According to GGA-PBEsol, a neutral Co vacancy (site 1 of 5) in IrCo5 (Cm) (36-atom cell, Co-rich) has a defect formation energy of 2.04 eV. According to r²SCAN with HSE06 band edges, a fluorine-for-oxygen substitution (F_O) in Cs3LiTi7O16 (P1) (site 1a at 0.15 0.44 0.23, in the growth that favours it most) (remark: further charges may be stable; Its formation energy is below zero at every Fermi level, so either the crystal takes up this defect in bulk, or a competing phase that would limit it isn't listed) has a defect formation energy ΔHD,q (q = +1, EF = EV) of -3.85 eV and a defect formation energy ΔHD,q (q = 0, EF = EV) of -0.17 eV. At the r²SCAN shifted to the HSE06 gap level, Cs2ZnPb (Cmcm) shows a n(0) of 3.29, a high-frequency dielectric constant of 10.8, an index of refraction at 589 nm of 3.68, a Δn (long-wavelength limit) of 0.799, an optical birefringence at 589 nm of 1.747 and a photon energy hν at the 1 per micron onset of direct absorption of 0.97 eV. According to r²SCAN+U, Ba3FeSb2O6 (C2/m) has a K0 of 77 GPa.